r²SCAN run on Ba4Sn2As5 (space group P2/m) finished: cell volume V = 350.7 Å³, number of formula units Z = 1
r2SCANh run on GaSb3O6 (space group Cc) finished: cell volume V = 660.0 Å³, number of formula units Z = 4
r2SCAN+rVV10 run on K₂CoO₂ (space group Pnma, No. 62) finished: cell volume V (20 atoms) = 369.8 Å³
r²SCAN run on Ag3AsSe3 (space group R3c) finished: cell volume V (hexagonal axes) = 1006 Å³, number of formula units Z = 6